Calculated properties

Within r2SCAN+rVV10, orthorhombic francium cerium silver sulfide (FrCeAgS<sub>3</sub>) [#63] is found to have an E above hull of 0.0 meV per atom, a calculated density of 5.58 g/cc and a formation enthalpy with spin-orbit coupling of -1.531 eV/atom.

Within r²SCAN, SrMgIn2Al [I-4m2] is found to have a unit cell dimension a of 4.599 Å and a lattice parameter c of 12.43 Å.

Within r²SCAN, tetragonal strontium iridium gallium silicide (SrIr<sub>2</sub>GaSi) [#129] is found to have a bulk modulus of 146 GPa.

triclinic indium gallium aluminum nitride (In<sub>3</sub>GaAl<sub>2</sub>N<sub>6</sub>) [#1] was studied in PET-MAD-S 1.6 (machine-learned potential), where its mean atomic volume equals 12.9 Å³/atom.